[r2SCAN+rVV10 with HSE06 band edges] monolayer ZrSe2 supported on HfSiS (remark: this method failed a lab check: a barrier's change between two contacts, against spectra): barrier height ΦBn = 0.241 eV, barrier height ΦBp = 0.802 eV
[r2SCAN+rVV10 with HSE06 band edges] TiRu (100)/ZrSiO4 (110) stack (remark: this method failed a lab check: a barrier's change between two metals on one substrate): barrier height ΦBn = 1.44 eV, barrier height ΦBp = 5.05 eV